Simulation summary

Crystal; Space group; System; Method; Lowest optical phonon frequency at Γ (imaginary shown as negative) [1/cm]
tetragonal SrNi₂Si₂; No. 139; (001) in-plane biaxial strain of -3.6%; PBEsol; 154.9